ordered AgGaSe1.5S0.5 (C2, No. 5) by the RPA on a reaction (on r²SCAN's orbitals) → ΔE (RPA) for Se(s) loss 0.77 eV per Se atom